First-principles data

| crystal | space group | method | remark | result |
|---|---|---|---|---|
| trigonal CaCd2P2 | P-3m1, no. 164 | PET-OMat-S (machine-learned potential) | - | unit cell volume (Z = 1) 113.9 Å³; volume per atom 22.77 Å³ |
| orthorhombic Ti2Ge3Si | Pmma, no. 51 | DFT-r2SCAN | - | cell volume V 187.4 Å³; number of formula units Z 2 |
| orthorhombic CBrN | Pmmn, no. 59 | DFT (LDA) | doubtful: it relaxed to a cell whose proportions differ from the given one's by over 8% | cell volume V 119.3 Å³; number of formula units Z 2 |
| orthorhombic SrCuInSeS2 | Cmc21, no. 36 | DFT-PBEsol | - | unit cell volume (24 atoms) 503.7 Å³ |
| tetragonal Ag2IBr | P4/nmm, no. 129 | DFT-PBE | - | volume of the unit cell 217.3 Å³; number of formula units Z 2 |
| tetragonal Rb4OF2 | I4/mmm, no. 139 | DFT-r2SCAN | - | unit-cell volume (Z = 2) 320.9 Å³ |
| rhombohedral Ta2Nb3V | R-3m, no. 166 | DFT-HSE06 | - | volume of the unit cell (hexagonal axes) 314.5 Å³; number of formula units Z 3; volume per atom 17.47 Å³ |
| tetragonal TiTa2AgZnSn2Ge | P4/m, no. 83 | DFT-r2SCAN | - | cell volume 579.2 Å³; number of formula units Z 4 |
| LiBrO3 | Pnma | DFT-r2SCAN | - | conventional cell volume (20 atoms) 234.6 Å³ |
| TiSn2O4 | P42/mbc | DFT-HSE06 | - | conventional cell volume (28 atoms) 431.2 Å³; volume per atom 15.40 Å³ |
| ZrP2O7 | R-3 | vdW-DF3-opt2 | - | conventional cell volume (hexagonal axes, 30 atoms) 471.9 Å³ |
| orthorhombic HgBeTe2 | Pna21, no. 33 | r²SCAN+rVV10 | - | unit-cell volume (16 atoms) 443.2 Å³ |
| tetragonal ZrPbO4 | I41/a, no. 88 | DFT-r2SCAN | - | volume of the conventional unit cell 292.0 Å³; number of atoms in the cell 24 |
| triclinic Mg4TeSeS10 | P-1, no. 2 | DFT-PBEsol | - | unit cell volume 331.1 Å³; number of formula units Z 1 |
| trigonal HfZrVN3 | P-3m1, no. 164 | DFT-PBE | - | unit-cell volume 131.0 Å³; number of atoms in the cell 12 |
| L12 AuAg3 | - | revPBE | - | unit cell volume (4 atoms) 72.62 Å³ |